First-principles data

Calculations on Ca2CeMoO6 [P21/c, no. 14] with r2SCAN+U shifted to the HSE06 gap yield a theoretical absorption threshold measured from the band-gap energy of 0.38 eV, a photon energy at which the direct absorption coefficient reaches 10 μm⁻¹ of 1.94 eV, a direct absorption coefficient at 589 nm of 14 per μm and a theoretical maximum power conversion efficiency of a 0.5 μm thick solar cell from direct absorption of 21.3 %. With r2SCAN+U, we obtain for CoLiNa3O6Te [C2, no. 5] an effective density of states in the valence band at 300 K of 8.9e+20 per cm³, an energy separation to the next valence band of the same spin of 0.03 eV and a magnitude of the VBM offset between spin channels of 0.09 eV. With r2SCAN+rVV10, we obtain for C6H8BKN4 [Cmc21, no. 36] a hole mass parallel to the c-axis of 13 m0, an a-axis hole mass mh,a of 20 m0 and a hole effective mass along b of 29 m0. With RPBE, we obtain for calcium scandate(130) surface [Cmcm, no. 63] a DFT (RPBE) adsorption energy for C* of 5.21 eV. With r2SCAN+rVV10, we obtain for DyNa2PmTe4 [P2/m, no. 10] an effective mass of electrons along the crystallographic b axis of 0.40 m0, an electron effective mass along a of 0.43 m0 and a conduction-band effective mass normal to the (001) plane of 0.63 m0. With r2SCAN, we obtain for a neutral iron monovacancy in FeS8Ti4 [C2/m, no. 12] (Fe-rich growth conditions) an unrelaxed formation energy E_f of 0.70 eV and a ΔM_net of -2 μB. Calculations on Al5Fe2Ga3 [P21, no. 4] with r2SCAN yield a ρ_calc of 5.03 g/cm3, a decomposition energy ΔEd (compound minus competing phases) of 24 meV/atom, a cohesive energy of 3.72 eV atom⁻¹ and a total density of states (TDOS) at EF of 0.23 per eV per atom. Calculations on Zr2CuC [Cmcm] with r2SCAN yield a theoretical band gap Eg of 0.00 eV.